First-principles data

Within r2SCAN, Hf6Fe16Si7 (space group Fm-3m) is found to have an energy above the convex hull of 63 meV/atom, a cohesion energy of 5.42 eV atom⁻¹, a DOS(E_F) of 0.69 per eV per atom, a bare linear specific-heat coefficient γ_b of 47.0 mJ/(mol K²), a density ρ of 9.30 g cm⁻³ and a formation enthalpy with spin-orbit coupling of -0.401 eV atom⁻¹.
U3Cu4Ge4 (space group Immm) was studied in r2SCAN, where its energy above the convex hull equals 0.0 meV/atom, its cohesion energy equals 4.68 eV atom⁻¹, its DOS(E_F) equals 0.45 per eV per atom, its bare linear specific-heat coefficient γ_b equals 11.7 mJ/(mol K²), its density ρ equals 10.51 g cm⁻³ and its formation enthalpy with spin-orbit coupling equals -0.362 eV atom⁻¹.
TlCrO3 (space group Pnma) was studied in a learned potential, harmonic, on a structure that the potential relaxed and DFT didn't, where its upper-to-lower edge frequency ratio of the lowest phonon band gap (machine-learning potential, 1 if no gap) equals 1, its zero-point vibrational energy (ZPVE) from a machine-learning interatomic potential equals 64.3 meV/atom and its vibrational contribution to the entropy at T = 298 K (ML potential) equals 101.5 J/(mol K).
Within PBEsol+DMFT, CoCuP (space group P4/nmm) is found to have a coefficient of the T-linear term in the electronic heat capacity of 7.854 mJ/(mol K²).
Within r2SCAN+DMFT at 600 K with a fixed double counting, Ga3Co2Y (space group P6/mmm) (double counting: fixed, bands: r2scan, kelvin: 600) is found to have a magnetic-ion share of the DMFT DOS at the gap edge where that share is smaller (0 if gapless or if a wide band sets the gap) of 0.00 % and an electronic heat capacity coefficient by DMFT of 17.64 mJ/(mol K²).
Ag2Ni4Si7 (space group C2/m) was studied in r2SCAN, where its energy above the convex hull equals 36 meV/atom, its cohesion energy equals 4.67 eV atom⁻¹, its DOS(E_F) equals 0.15 per eV per atom, its bare linear specific-heat coefficient γ_b equals 4.4 mJ/(mol K²) and its density ρ equals 5.97 g cm⁻³.
Within r2SCAN, BiYCa2O6 (space group R3) is found to have an entropy of lattice vibrations at 50 K of 12 J/(mol K), an entropy of lattice vibrations at 100 K of 49 J/(mol K), an entropy of lattice vibrations at 200 K of 137 J/(mol K), an entropy of lattice vibrations at 298 K of 211 J/(mol K), an entropy of lattice vibrations at 600 K of 367 J/(mol K) and an entropy of lattice vibrations at 1000 K of 490 J/(mol K).
VHf3Te8 (space group R-3m) was studied in PBEsol+DMFT, where its coefficient of the T-linear term in the electronic heat capacity equals 46.79 mJ/(mol K²).
Within r2SCAN, Ni14MoGe (space group P4/mmm) is found to have an energy above the convex hull of 51 meV/atom, a cohesion energy of 4.69 eV atom⁻¹, a DOS(E_F) of 1.16 per eV per atom, a bare linear specific-heat coefficient γ_b of 43.7 mJ/(mol K²) and a density ρ of 9.40 g cm⁻³.
CsAsF4 (space group P21) was studied in r2SCAN, where its entropy of lattice vibrations at 50 K equals 45.0 J/(mol K), its entropy of lattice vibrations at 100 K equals 94.2 J/(mol K), its entropy of lattice vibrations at 200 K equals 164.4 J/(mol K), its entropy of lattice vibrations at 298 K equals 213.6 J/(mol K), its entropy of lattice vibrations at 600 K equals 310.2 J/(mol K) and its entropy of lattice vibrations at 1000 K equals 385.2 J/(mol K).
Ruddlesden–Popper Co3La4O10 (space group P2_1/c) was studied in r2SCAN, where its energy above the convex hull equals 4 meV/atom, its cohesion energy equals 6.16 eV atom⁻¹, its DOS(E_F) equals 0.06 per eV per atom, its bare linear specific-heat coefficient γ_b equals 2.5 mJ/(mol K²) and its density ρ equals 7.11 g cm⁻³.
Pt6CrMo (space group P4/mmm) was studied in r2SCAN, where its energy above the convex hull equals 25 meV/atom, its cohesion energy equals 5.70 eV atom⁻¹, its DOS(E_F) equals 0.71 per eV per atom, its bare linear specific-heat coefficient γ_b equals 13.44 mJ/(mol K²), its density ρ equals 18.12 g cm⁻³ and its formation enthalpy with spin-orbit coupling equals -0.289 eV atom⁻¹.
Within PBEsol+DMFT, NiCoP (space group P4/nmm) ((100) biaxial strain, ε = -1.5%) is found to have a coefficient of the T-linear term in the electronic heat capacity of 1.437 mJ/(mol K²).
Within r2SCAN, TiPd5Cu4 (space group P4/mmm) is found to have an energy above the convex hull of 65 meV/atom, a cohesion energy of 4.34 eV atom⁻¹, a DOS(E_F) of 0.41 per eV per atom, a bare linear specific-heat coefficient γ_b of 9.7 mJ/(mol K²) and a density ρ of 10.12 g cm⁻³.
Mn4Sb3As (space group P-6m2) was studied in r2SCAN, where its energy above the convex hull equals 29 meV/atom, its cohesion energy equals 3.19 eV atom⁻¹, its DOS(E_F) equals 0.42 per eV per atom, its bare linear specific-heat coefficient γ_b equals 7.92 mJ/(mol K²), its density ρ equals 6.63 g cm⁻³ and its formation enthalpy with spin-orbit coupling equals -0.258 eV atom⁻¹.
Within r2SCAN, Pt3CoMn (space group Cmcm) is found to have an energy above the convex hull of 32 meV/atom, a cohesion energy of 5.39 eV atom⁻¹, a DOS(E_F) of 0.54 per eV per atom, a bare linear specific-heat coefficient γ_b of 6.30 mJ/(mol K²), a density ρ of 16.22 g cm⁻³ and a formation enthalpy with spin-orbit coupling of -0.372 eV atom⁻¹.